DFT-r2SCAN predicts that V2Sn [I4/mmm] has an E_hull of 0.0 meV per atom, a cohesive energy per atom of 4.37 eV atom⁻¹, a density of 7.43 g/cm3 and a spin-orbit-corrected formation energy per atom of -0.169 eV atom⁻¹. DFT-r2SCAN predicts that NaSr₂AcF₈ [#47] has an E_hull of 70 meV per atom, a cohesive energy per atom of 5.34 eV atom⁻¹, a density of 4.84 g/cm3 and a spin-orbit-corrected formation energy per atom of -4.067 eV atom⁻¹. r2SCAN+U gives ordered Mg₀.₅Cd₀.₅CoF₄ [#65] an E_hull of 26 meV per atom and a density of 4.57 g/cm3. r2SCAN+rVV10 predicts that C₂₂H₁₀Cl₆ [#2] has an E_hull of 197 meV per atom, a cohesive energy per atom of 5.32 eV atom⁻¹ and a density of 1.76 g/cm3. DFT-r2SCAN predicts that YAgSnS₃ [#62] has an E_hull of 60 meV per atom, a cohesive energy per atom of 4.33 eV atom⁻¹, a density of 4.72 g/cm3 and a spin-orbit-corrected formation energy per atom of -1.143 eV atom⁻¹. r2SCAN+U gives U₂I₆Br [#1] an E_hull of 50 meV per atom and a density of 4.55 g/cm3. r2SCAN+U+rVV10 gives CoMn₂O₆ [#162] an E_hull of 124 meV per atom and a density of 4.75 g/cm3. r2SCAN+rVV10 gives CsNa₂SbBr₆ [#146] an E_hull of 59 meV per atom, a cohesive energy per atom of 2.85 eV atom⁻¹, a density of 3.85 g/cm3 and a spin-orbit-corrected formation energy per atom of -1.373 eV atom⁻¹. DFT-r2SCAN predicts that RbLi₂AsS₄ [#121] has an E_hull of 3 meV per atom, a cohesive energy per atom of 3.31 eV atom⁻¹ and a density of 2.66 g/cm3. r2SCAN+rVV10 gives C₁₀H₁₄B₂Cl₄N₂O₄Pd [#2] an E_hull of 197 meV per atom, a cohesive energy per atom of 4.71 eV atom⁻¹ and a density of 2.02 g/cm3. r2SCAN+rVV10 gives Ba6Bi2PN [P21/c] an E_hull of 60 meV per atom, a cohesive energy per atom of 3.77 eV atom⁻¹, a density of 5.59 g/cm3 and a spin-orbit-corrected formation energy per atom of -1.087 eV atom⁻¹. DFT-r2SCAN predicts that AgGa₅Se₄S₄ [#111] has an E_hull of 13 meV per atom, a cohesive energy per atom of 3.48 eV atom⁻¹ and a density of 4.54 g/cm3. r2SCAN+rVV10 gives U2HfSe6 [C2/m] an E_hull of 64 meV per atom, a cohesive energy per atom of 5.34 eV atom⁻¹, a density of 7.19 g/cm3 and a spin-orbit-corrected formation energy per atom of -1.470 eV atom⁻¹. r2SCAN+rVV10 gives C8H13F2N3O3S [P21] an E_hull of 203 meV per atom, a cohesive energy per atom of 4.50 eV atom⁻¹ and a density of 1.73 g/cm3. r2SCAN+rVV10 gives InSAt [P21/c] an E_hull of 27 meV per atom, a density of 5.82 g/cm3 and a spin-orbit-corrected formation energy per atom of -0.549 eV atom⁻¹. Measurements on Na2Ge2S5 (orthorhombic) find a density of 2.71 g/cm³ (calculated from lattice parameters, X-ray). DFT-r2SCAN gives Na₂Ge₂S₅ [#63] an E_hull of 7 meV per atom, a cohesive energy per atom of 3.55 eV atom⁻¹ and a density of 2.65 g/cm3.